formula & symmetry & functional & V orbital magnetic moment (spin quantization axis along c) [Bohr magnetons] & orbital moment of V for a-axis magnetisation [Bohr magnetons] \\
\hline
intermetallic VFe$_8$ & #139 & r2SCAN+SOC & -0.027 & -0.026 \\